Calculated properties

rock-salt TbAs (100)/rhombohedral AlF3 (11-20) junction / r2SCAN+rVV10 / shortest distance across: 2.20 Å / interface dipole: -2.18 eV
BaPdIn (C2/m, no. 12) / MS1 (remark: doubtful: it includes the strain energy of another functional's geometry) / formation energy: -0.65 eV/atom
Li3Al(BO3)2 (P-1, no. 2), T = 600 K / r2SCAN / median speed (heat carriers along the best direction): 3.3 km/s / median lifetime (heat carriers along the best direction): 2.3 ps
CdGa4P4S (R3m), Co on Ga's site, site 3a at 0 0 0.2, in the growth that favours it most / r2SCAN with HSE06 band edges (remark: further charges may be stable) / formation energy with Fermi level in mid gap: 0.97 eV
TaVPt6 (P4/mmm, no. 123) / r2SCAN / plasma frequency: 2.52 eV / rms Fermi velocity: 3.53 ×10⁵ m/s / resistivity times mean free path: 34.2 ×10⁻¹⁶ Ω m² / lowest plasma frequency: 2.34 eV / highest plasma frequency: 2.60 eV / resistivity times mean free path along best axis: 32.0 ×10⁻¹⁶ Ω m²
MnAu6Sn (P4/mmm, no. 123) / r2SCAN / electrons per atom (filled shells, Mn 3d): 5.4 / band centre from the Fermi level (filled shells, Mn 3d): -3.69 eV / electrons per atom (filled shells, Au 5d): 9.7 / band centre from the Fermi level (filled shells, Au 5d): -4.64 eV / electrons per atom (filled shells, Sn 5s): 1.7 / band centre from the Fermi level (filled shells, Sn 5s): -7.31 eV
Cu2Al2TeSe3 (C2) / r2SCAN / band centre from the valence band top (filled shells, Te 5p): -3.12 eV / electrons per atom (filled shells, Se 4p): 4.7 / band centre from the valence band top (filled shells, Se 4p): -3.90 eV
HoY2N3 (P-3m1, no. 164) / r2SCAN (remark: 4f levels left out) / energy above hull: 1 meV/atom / density: 7.33 g/cm³
LaMnSi (P4/nmm, no. 129) / revTPSS / net magnetic moment: 0.62 μB/atom; vs experiment: saturation moment per atom 0.08 μB (PbFCl type)
LiYVO4 (P-42_1m, no. 113), double counting: following, kelvin: 600 / r2SCAN+DMFT at 600 K / magnetic ions' share of the states at the poorer edge of the gap by DMFT, taken as 0 if there is no gap or a wide band sets it: 83 %
Al4Se4TeS (Pmm2, no. 25), +3% (100) biaxial strain / CHGNet 0.3.0 (machine-learned potential) / energy relative to the unstrained cell: 4.483 meV/atom / mean in-plane stress, positive in tension: 0.835 GPa
ScNbIr2Sb2 (Pmn2_1, no. 31) / r2SCAN / largest Pockels coefficient: 0.65 pm/V / largest n3r: 41.3 pm/V / largest n3r over the permittivity along the field: 1.81 pm/V
Rb2KNpF8 (I-4m2), 237Np Mössbauer spectrum / r2SCAN / isomer shift against NpAl2 (Np): -35 mm/s
LiBiB2O5 (C2/c, no. 15) / r2SCAN / volume: 11.9 Å³/atom
KNa2GdBr6 (R3, no. 146) / r2SCAN+rVV10 / effective density of valence states at 300 K: 1.2e+20 per cm³ / distance to the next valence band of its spin: 0.01 eV / distance to the valence top of the other spin: 0.10 eV
V5GeSi2 (I4/mcm, no. 140) / r2SCAN / permittivity at 633 nm (ε1): 0.75 / permittivity at 633 nm (ε2): 21